Computed values

According to DFT (r2SCAN), tetragonal CuRuTi2 [No. 123] has a plasma frequency ωp of 4.40 eV, a root-mean-square Fermi velocity of 3.28 ×10⁵ m/s, a ρ0 × λ of 9.27 ×10⁻¹⁶ Ω m², a lowest Drude plasma frequency of 4.22 eV, a max. plasma freq. of 4.73 eV and a best-axis ρλ of 8.23 ×10⁻¹⁶ Ω m². At the DFT (r2SCAN) level, hexagonal IrFe3Hf2 [No. 194] shows a plasma frequency ωp of 3.05 eV, a root-mean-square Fermi velocity of 3.32 ×10⁵ m/s, a ρ0 × λ of 18.4 ×10⁻¹⁶ Ω m², a lowest Drude plasma frequency of 3.02 eV, a max. plasma freq. of 3.06 eV and a best-axis ρλ of 16.7 ×10⁻¹⁶ Ω m². According to DFT (r2SCAN), orthorhombic PtPd3W2 [No. 25] has a plasma frequency ωp of 5.32 eV, a root-mean-square Fermi velocity of 5.42 ×10⁵ m/s, a ρ0 × λ of 10.3 ×10⁻¹⁶ Ω m², a lowest Drude plasma frequency of 3.44 eV, a max. plasma freq. of 6.96 eV and a best-axis ρλ of 6.38 ×10⁻¹⁶ Ω m². According to DFT (r2SCAN), VCr2Pt9 [P4/mmm] has a plasma frequency ωp of 4.41 eV, a root-mean-square Fermi velocity of 3.05 ×10⁵ m/s, a ρ0 × λ of 8.85 ×10⁻¹⁶ Ω m², a lowest Drude plasma frequency of 4.05 eV, a max. plasma freq. of 4.59 eV and a best-axis ρλ of 8.20 ×10⁻¹⁶ Ω m². According to DFT (r2SCAN), tetragonal ZnIr6Fe [No. 123] has a plasma frequency ωp of 4.57 eV, a root-mean-square Fermi velocity of 3.72 ×10⁵ m/s, a ρ0 × λ of 10.2 ×10⁻¹⁶ Ω m², a lowest Drude plasma frequency of 4.55 eV, a max. plasma freq. of 4.63 eV and a best-axis ρλ of 9.77 ×10⁻¹⁶ Ω m². According to r²SCAN+rVV10, monoclinic RhNi2Se6 [No. 12] has a plasma frequency ωp of 3.21 eV, a root-mean-square Fermi velocity of 5.49 ×10⁵ m/s, a ρ0 × λ of 28.5 ×10⁻¹⁶ Ω m², a lowest Drude plasma frequency of 2.58 eV, a max. plasma freq. of 3.56 eV and a best-axis ρλ of 23.5 ×10⁻¹⁶ Ω m². At the DFT (r2SCAN) level, monoclinic Zn2Au5Ca4 [No. 10] shows a plasma frequency ωp of 4.46 eV, a root-mean-square Fermi velocity of 6.57 ×10⁵ m/s, a ρ0 × λ of 17.7 ×10⁻¹⁶ Ω m², a lowest Drude plasma frequency of 3.91 eV, a max. plasma freq. of 4.86 eV and a best-axis ρλ of 15.8 ×10⁻¹⁶ Ω m². According to DFT (r2SCAN), LaNi2 [C2/m] has a plasma frequency ωp of 2.73 eV, a root-mean-square Fermi velocity of 2.55 ×10⁵ m/s, a ρ0 × λ of 18.7 ×10⁻¹⁶ Ω m², a lowest Drude plasma frequency of 2.20 eV, a max. plasma freq. of 3.29 eV and a best-axis ρλ of 13.1 ×10⁻¹⁶ Ω m². At the DFT (r2SCAN) level, monoclinic Y5LaSe6 [No. 12] shows a plasma frequency ωp of 5.36 eV, a root-mean-square Fermi velocity of 7.16 ×10⁵ m/s, a ρ0 × λ of 13.0 ×10⁻¹⁶ Ω m², a lowest Drude plasma frequency of 5.21 eV, a max. plasma freq. of 5.52 eV and a best-axis ρλ of 12.5 ×10⁻¹⁶ Ω m². At the DFT (r2SCAN) level, Ta2Cr3Si [R-3m] shows a plasma frequency ωp of 2.99 eV, a root-mean-square Fermi velocity of 3.88 ×10⁵ m/s, a ρ0 × λ of 22.6 ×10⁻¹⁶ Ω m², a lowest Drude plasma frequency of 2.88 eV, a max. plasma freq. of 3.05 eV and a best-axis ρλ of 22.0 ×10⁻¹⁶ Ω m². At the DFT (r2SCAN) level, monoclinic ordered W0.5Mo0.5Si2 [No. 12] shows a plasma frequency ωp of 2.56 eV, a root-mean-square Fermi velocity of 7.12 ×10⁵ m/s, a ρ0 × λ of 53.9 ×10⁻¹⁶ Ω m², a lowest Drude plasma frequency of 2.41 eV, a max. plasma freq. of 2.84 eV and a best-axis ρλ of 46.6 ×10⁻¹⁶ Ω m². At the DFT (r2SCAN) level, CaPd4Zn2Al [R-3m] shows a plasma frequency ωp of 5.89 eV, a root-mean-square Fermi velocity of 7.44 ×10⁵ m/s, a ρ0 × λ of 11.3 ×10⁻¹⁶ Ω m², a lowest Drude plasma frequency of 4.82 eV, a max. plasma freq. of 6.36 eV and a best-axis ρλ of 9.58 ×10⁻¹⁶ Ω m². At the DFT (r2SCAN) level, trigonal Ga2CrNb3C2 [No. 156] shows a plasma frequency ωp of 3.19 eV, a root-mean-square Fermi velocity of 3.67 ×10⁵ m/s, a ρ0 × λ of 20.5 ×10⁻¹⁶ Ω m², a lowest Drude plasma frequency of 1.59 eV, a max. plasma freq. of 3.74 eV and a best-axis ρλ of 15.3 ×10⁻¹⁶ Ω m². At the DFT (r2SCAN) level, tetragonal Heusler GaMnPt2 shows a plasma frequency ωp of 6.06 eV, a root-mean-square Fermi velocity of 8.63 ×10⁵ m/s, a ρ0 × λ of 12.5 ×10⁻¹⁶ Ω m², a lowest Drude plasma frequency of 4.68 eV, a max. plasma freq. of 8.14 eV and a best-axis ρλ of 6.59 ×10⁻¹⁶ Ω m². At the DFT (r2SCAN) level, tetragonal Al2TaHf [No. 123] shows a plasma frequency ωp of 6.00 eV, a root-mean-square Fermi velocity of 6.93 ×10⁵ m/s, a ρ0 × λ of 9.81 ×10⁻¹⁶ Ω m², a lowest Drude plasma frequency of 5.94 eV, a max. plasma freq. of 6.04 eV and a best-axis ρλ of 9.45 ×10⁻¹⁶ Ω m². At the DFT (r2SCAN) level, hexagonal ordered LaGa1.5Al1.5 [No. 187] shows a plasma frequency ωp of 3.41 eV, a root-mean-square Fermi velocity of 5.50 ×10⁵ m/s, a ρ0 × λ of 25.0 ×10⁻¹⁶ Ω m², a lowest Drude plasma frequency of 2.65 eV, a max. plasma freq. of 4.56 eV and a best-axis ρλ of 14.0 ×10⁻¹⁶ Ω m². At the DFT (r2SCAN) level, orthorhombic ZnNbTi [No. 42] shows a plasma frequency ωp of 4.42 eV, a root-mean-square Fermi velocity of 4.64 ×10⁵ m/s, a ρ0 × λ of 12.8 ×10⁻¹⁶ Ω m², a lowest Drude plasma frequency of 2.62 eV, a max. plasma freq. of 5.14 eV and a best-axis ρλ of 9.18 ×10⁻¹⁶ Ω m². According to DFT (r2SCAN), hexagonal PdLaAs [No. 194] has a plasma frequency ωp of 1.10 eV, a root-mean-square Fermi velocity of 3.01 ×10⁵ m/s, a ρ0 × λ of 147 ×10⁻¹⁶ Ω m², a lowest Drude plasma frequency of 0.56 eV, a max. plasma freq. of 1.28 eV and a best-axis ρλ of 112 ×10⁻¹⁶ Ω m². At the DFT (r2SCAN) level, tetragonal AlIrTa [No. 107] shows a plasma frequency ωp of 4.66 eV, a root-mean-square Fermi velocity of 4.75 ×10⁵ m/s, a ρ0 × λ of 11.5 ×10⁻¹⁶ Ω m², a lowest Drude plasma frequency of 4.26 eV, a max. plasma freq. of 5.38 eV and a best-axis ρλ of 10.2 ×10⁻¹⁶ Ω m². According to DFT (r2SCAN), tetragonal Ru3HfSc2 [No. 123] has a plasma frequency ωp of 6.32 eV, a root-mean-square Fermi velocity of 6.91 ×10⁵ m/s, a ρ0 × λ of 9.04 ×10⁻¹⁶ Ω m², a lowest Drude plasma frequency of 6.24 eV, a max. plasma freq. of 6.37 eV and a best-axis ρλ of 8.91 ×10⁻¹⁶ Ω m². According to DFT (r2SCAN), orthorhombic Al9Zn4Sc11 [No. 65] has a plasma frequency ωp of 2.45 eV, a root-mean-square Fermi velocity of 2.97 ×10⁵ m/s, a ρ0 × λ of 27.9 ×10⁻¹⁶ Ω m², a lowest Drude plasma frequency of 1.55 eV, a max. plasma freq. of 3.48 eV and a best-axis ρλ of 16.1 ×10⁻¹⁶ Ω m². At the DFT (r2SCAN) level, orthorhombic InZn2Au2AgY3 [No. 38] shows a plasma frequency ωp of 3.88 eV, a root-mean-square Fermi velocity of 4.25 ×10⁵ m/s, a ρ0 × λ of 16.5 ×10⁻¹⁶ Ω m², a lowest Drude plasma frequency of 2.68 eV, a max. plasma freq. of 5.40 eV and a best-axis ρλ of 8.60 ×10⁻¹⁶ Ω m². At the r²SCAN+rVV10 level, orthorhombic Ba8As2P3 [No. 65] shows a plasma frequency ωp of 1.03 eV, a root-mean-square Fermi velocity of 2.83 ×10⁵ m/s, a ρ0 × λ of 142 ×10⁻¹⁶ Ω m², a lowest Drude plasma frequency of 0.90 eV, a max. plasma freq. of 1.10 eV and a best-axis ρλ of 124 ×10⁻¹⁶ Ω m². According to DFT (r2SCAN), NdCuGe2 [Cmcm] has a plasma frequency ωp of 3.50 eV, a root-mean-square Fermi velocity of 6.61 ×10⁵ m/s, a ρ0 × λ of 29.1 ×10⁻¹⁶ Ω m², a lowest Drude plasma frequency of 2.71 eV, a max. plasma freq. of 3.99 eV and a best-axis ρλ of 23.1 ×10⁻¹⁶ Ω m². According to DFT (r2SCAN), hexagonal Al3MnHf3Si2 [No. 189] has a plasma frequency ωp of 1.93 eV, a root-mean-square Fermi velocity of 2.56 ×10⁵ m/s, a ρ0 × λ of 36.8 ×10⁻¹⁶ Ω m², a lowest Drude plasma frequency of 1.78 eV, a max. plasma freq. of 2.19 eV and a best-axis ρλ of 26.5 ×10⁻¹⁶ Ω m². According to DFT (r2SCAN), YRhGe [P-62m] has a plasma frequency ωp of 4.10 eV, a root-mean-square Fermi velocity of 6.30 ×10⁵ m/s, a ρ0 × λ of 19.6 ×10⁻¹⁶ Ω m², a lowest Drude plasma frequency of 1.30 eV, a max. plasma freq. of 6.86 eV and a best-axis ρλ of 7.18 ×10⁻¹⁶ Ω m². According to r²SCAN+rVV10, monoclinic Bi6PtNi [No. 12] has a plasma frequency ωp of 3.54 eV, a root-mean-square Fermi velocity of 5.07 ×10⁵ m/s, a ρ0 × λ of 21.6 ×10⁻¹⁶ Ω m², a lowest Drude plasma frequency of 3.41 eV, a max. plasma freq. of 3.69 eV and a best-axis ρλ of 19.9 ×10⁻¹⁶ Ω m². According to DFT (r2SCAN), orthorhombic ordered Ta0.25Nb0.75Ir [No. 51] has a plasma frequency ωp of 5.15 eV, a root-mean-square Fermi velocity of 4.40 ×10⁵ m/s, a ρ0 × λ of 8.90 ×10⁻¹⁶ Ω m², a lowest Drude plasma frequency of 4.48 eV, a max. plasma freq. of 5.95 eV and a best-axis ρλ of 7.05 ×10⁻¹⁶ Ω m². At the DFT (r2SCAN) level, MgHf2Ga9 [P4/mmm] shows a plasma frequency ωp of 6.07 eV, a root-mean-square Fermi velocity of 8.21 ×10⁵ m/s, a ρ0 × λ of 12.0 ×10⁻¹⁶ Ω m², a lowest Drude plasma frequency of 5.68 eV, a max. plasma freq. of 6.25 eV and a best-axis ρλ of 11.4 ×10⁻¹⁶ Ω m². According to r²SCAN+rVV10, Ca2LaZn2Si2 [R-3m] has a plasma frequency ωp of 2.47 eV, a root-mean-square Fermi velocity of 3.40 ×10⁵ m/s, a ρ0 × λ of 28.8 ×10⁻¹⁶ Ω m², a lowest Drude plasma frequency of 2.05 eV, a max. plasma freq. of 2.65 eV and a best-axis ρλ of 26.0 ×10⁻¹⁶ Ω m². At the DFT (r2SCAN) level, monoclinic Mn9Ti2Hf [No. 12] shows a plasma frequency ωp of 1.22 eV, a root-mean-square Fermi velocity of 1.23 ×10⁵ m/s, a ρ0 × λ of 43.7 ×10⁻¹⁶ Ω m², a lowest Drude plasma frequency of 1.00 eV, a max. plasma freq. of 1.41 eV and a best-axis ρλ of 32.4 ×10⁻¹⁶ Ω m². At the r²SCAN+rVV10 level, monoclinic Ru2NiLa6Cl3 [No. 12] shows a plasma frequency ωp of 2.61 eV, a root-mean-square Fermi velocity of 4.55 ×10⁵ m/s, a ρ0 × λ of 34.2 ×10⁻¹⁶ Ω m², a lowest Drude plasma frequency of 0.72 eV, a max. plasma freq. of 3.16 eV and a best-axis ρλ of 23.4 ×10⁻¹⁶ Ω m².